We ran r2SCAN+U on Li$_{2}$Fe$_{5}$P$_{4}$O$_{16}$ in P-1 and found that its net magnetization is 0.0 μ_B/atom.
When In$_{2}$ZnLiBr$_{5}$ in Cmc2$_{1}$ is calculated with r2SCAN+rVV10, the nearest-neighbour bond length d(Zn–Br) is 2.37 Å, the nearest-neighbour bond length d(Li–Br) is 2.59 Å and the nearest-neighbour bond length d(In–Br) is 3.06 Å.